{"compound": "RbF3", "space_group": "#141", "method": "r2SCAN+rVV10", "magnetic moment per formula unit [μB]": 0.00}
{"compound": "Ir3Be4", "space_group": "#148", "method": "DFT (r2SCAN)", "magnetic moment per formula unit [μB]": 0.00}
{"compound": "cubic PZO", "method": "PBE0", "magnetic moment per formula unit [μB]": 0.00}
{"compound": "Re3SnAs3P3", "space_group": "#42", "method": "r2SCAN+rVV10", "magnetic moment per formula unit [μB]": 0.00}
{"compound": "MnO (manganese monoxide)", "space_group": "#131", "method": "DFT-PBE", "remark": "not the ground state", "magnetic moment per formula unit [μB]": 3.25}
{"compound": "HfMoN2F2", "space_group": "#115", "method": "hybrid DFT (HSE06)", "remark": "another spin order may be lower", "magnetic moment per formula unit [μB]": 2.00}
{"compound": "KOs2O6", "space_group": "Fm-3m", "method": "DFT-PBE", "magnetic moment per formula unit [μB]": 0.00}
{"compound": "LaZrSe3", "space_group": "#12", "method": "r2SCAN+rVV10", "magnetic moment per formula unit [μB]": 0.00}
{"compound": "Cs2SCl5", "space_group": "#123", "method": "r2SCAN+rVV10", "magnetic moment per formula unit [μB]": 0.00}
{"compound": "Ti4Mn2Ga3C3", "space_group": "#15", "method": "DFT (r2SCAN)", "magnetic moment per formula unit [μB]": 5.14}
{"compound": "Tb3GaC", "space_group": "#221", "method": "DFT (r2SCAN)", "remark": "4f moments left out", "magnetic moment per formula unit [μB]": 0.00}
{"compound": "Sr3TaO6", "space_group": "#14", "method": "DFT (r2SCAN)", "magnetic moment per formula unit [μB]": 1.0}
{"compound": "ZrNiP8", "space_group": "#163", "method": "DFT (r2SCAN)", "magnetic moment per formula unit [μB]": 0.00}
{"compound": "Gd12Nb3SbO28", "space_group": "#12", "method": "DFT (r2SCAN)", "remark": "the magnetic order is undecided", "magnetic moment per formula unit [μB]": 28.00}
{"compound": "LiAl5Sb4Te2", "space_group": "#8", "method": "r2SCAN+rVV10", "magnetic moment per formula unit [μB]": 0.00}
{"compound": "FePtNi2", "space_group": "#166", "method": "DFT-PBE", "remark": "another spin order may be lower", "magnetic moment per formula unit [μB]": 4.26}
{"compound": "PtNi4", "space_group": "I4/m", "method": "DFT (r2SCAN)", "magnetic moment per formula unit [μB]": 3.49}
{"compound": "YPt2Ga2", "space_group": "I4/mmm", "method": "DFT (r2SCAN)", "magnetic moment per formula unit [μB]": 0.00}
{"compound": "CuZnCl4", "space_group": "P-4m2", "method": "PBE+D3(BJ)", "remark": "another spin order may be lower", "magnetic moment per formula unit [μB]": 0.91}
{"compound": "MgBe3C2", "space_group": "#129", "method": "r2SCAN+rVV10", "magnetic moment per formula unit [μB]": 0.00}
{"compound": "Ca2Nb2O7 (calcium pyroniobate)", "space_group": "#2", "method": "DFT (r2SCAN)", "magnetic moment per formula unit [μB]": 0.00}
{"compound": "Sr2PaP3", "space_group": "#15", "method": "r2SCAN+rVV10", "magnetic moment per formula unit [μB]": 0.00}
{"compound": "LaMgAsI2", "space_group": "#156", "method": "r2SCAN+rVV10", "magnetic moment per formula unit [μB]": 0.00}
{"compound": "MnPt2", "space_group": "#62", "method": "DFT (r2SCAN)", "magnetic moment per formula unit [μB]": 0.00}